{"compound": "BaV2O14H2Se4", "space_group": "P21/c, monoclinic", "method": "r²SCAN+U shifted to the HSE06 gap", "refractive index at 589 nm (along b)": 1.89, "refractive index at 589 nm (nearly perpendicular to the bc plane)": 1.90, "refractive index at 589 nm (at 5° from c)": 1.95}
{"compound": "MgHg2S3 (magnesium mercury sulfide)", "space_group": "Imm2, orthorhombic", "system": "Ag interstitial", "method": "the study of a defect (r²SCAN+rVV10, against HSE06's band edges)", "defect's formation energy in mid-gap, under the growth that favours it [eV]": 0.51, "interstitial's formation energy in mid-gap, from its element [eV]": 0.51}
{"compound": "Cd2Si2As3P", "space_group": "C2, monoclinic", "method": "r2SCAN meta-GGA", "static permittivity": 13.4}
{"compound": "Ba6PtP2 (barium platinum phosphide)", "space_group": "C2/m, monoclinic", "method": "r²SCAN+rVV10", "nearest neighbours (Ba–Pt) [Å]": 3.11, "nearest neighbours (Ba–P) [Å]": 3.14}